Simulation summary

Crystal  Symmetry  Case  Functional  Remark  Result
Rb3Ag2O4  Cmcm  -  r2SCAN  -  volume 20.6 Å³ per atom
NdBrF2  P21/m  -  HSE06  4f levels left out  calculated least direct gap 5.64 eV
Hf11Co4Al9  Cmmm  -  r2SCAN  -  states at the Fermi level 0.40 per eV per atom
Rb3Bi2ScSe6  C2/m  -  r2SCAN+rVV10  -  volume 30.1 Å³ per atom
indium(III) telluride  Imm2  -  r2SCAN+rVV10  -  nearest neighbours (In–Te) 2.73 Å
BaPd2O3  I41/amd  -  r2SCAN  -  energy above hull 9 meV/atom; cohesive energy 4.53 eV/atom; density 6.99 g/cm³
Sc4PdGa2Al  R-3m  -  r2SCAN  -  volume 18.7 Å³ per atom
BaCa2MgPd  P4/mmm  -  r2SCAN  -  interband ε2 (0.5 eV) 32; interband ε2 (0.75 eV) 28; interband ε2 (1 eV) 23; interband ε2 (1.25 eV) 20; interband ε2 (1.5 eV) 18; interband ε2 (2 eV) 9.1
La2MnPt4Ge3  P-4m2  -  r2SCAN  -  density 11.3 g/cm³
C14H8Mn2N12W  P-1  -  r2SCAN+rVV10  -  electron density of states mass 3.4 m_e; effective density of conduction states at 300 K 1.6e+20 per cm³; distance to the next conduction band of its spin 0.11 eV; hole mass 11 m_e; hole density of states mass 9.0 m_e; effective density of valence states at 300 K 6.7e+20 per cm³
Y2Pt3Al  P63/mmc  -  r2SCAN  -  electrons per atom (filled shells, Y 4d) 2.1; band centre from the Fermi level (filled shells, Y 4d) -2.97 eV; electrons per atom (filled shells, Pt 5d) 8.9; band centre from the Fermi level (filled shells, Pt 5d) -3.92 eV; electrons per atom (filled shells, Al 3p) 2.4; band centre from the Fermi level (filled shells, Al 3p) -3.48 eV
MgGa2Te4  P-42m  -  r2SCAN  -  lowest optical phonon at the zone centre (negative if imaginary) 57.94 cm⁻¹; mean lattice thermal conductivity at 300 K 6.407 W/(m K); lattice thermal conductivity across the c axis at 300 K 7.649 W/(m K); lattice thermal conductivity along the c axis at 300 K 3.921 W/(m K); mean lattice thermal conductivity at 300 K with a single isotope of each element 6.610 W/(m K)
TaNbMo2  F-43m  -  r2SCAN  -  plasma frequency 8.01 eV; rms Fermi velocity 8.07 ×10⁵ m/s; resistivity times mean free path 6.68 ×10⁻¹⁶ Ω m²
Cd2InBiO6  R3  -  PBEsol  -  bulk modulus 140 GPa
Zn2TeSe  R3m  at 300 kelvin  r2SCAN+rVV10  -  frequency below which heat is carried in 100 nm grains (50%) 55 cm-1; frequency below which heat is carried in 100 nm grains (90%) 102 cm-1
Sc3Rh4Sn  R-3m  -  r2SCAN  -  nearest neighbours (Sc–Rh) 2.74 Å; nearest neighbours (Rh–Sn) 2.79 Å
C9H5Cl2NO  P2/c  -  r2SCAN+rVV10  -  electron density of states mass 4.6 m_e; effective density of conduction states at 300 K 2.5e+20 per cm³; distance to the next conduction band 0.00 eV; hole mass 6.5 m_e; hole density of states mass 6.1 m_e; effective density of valence states at 300 K 3.8e+20 per cm³
Pd4In3Sn3  P2/c  -  PBEsol  -  volume 20.2 Å³ per atom
Sr2N2S  C2/c  -  r2SCAN  -  elastic constant (C46) -12.8 GPa
GdTc2P2  I4/mmm  -  r2SCAN  -  mean Bader basin volume (Gd) 16.7 Å³; mean Bader basin volume (Tc) 16.2 Å³; mean Bader basin volume (P) 16.5 Å³
Ni3PtAl4  R3  -  r2SCAN  -  field gradient Vzz (Ni) 0.50 ×10²¹ V/m²; field gradient's asymmetry (Ni) 0.78; quadrupole coupling size (Ni) 1.95 MHz; highest NQR line (Ni) 1.07 MHz
half-Heusler ScPtSb  F-43m  vacant Sc site, at the chemical potential limit most favorable to the defect  r2SCAN with HSE06 band edges  further charges may be stable  formation energy with Fermi level in mid gap 0.22 eV
SrPt2B  P6222  -  r2SCAN  -  permittivity at 633 nm (ε1) -2.3; permittivity at 633 nm (ε2) 16
KSr2PuBr8  P2/m  -  r2SCAN+U  -  energy above hull 44 meV/atom; density 3.95 g/cm³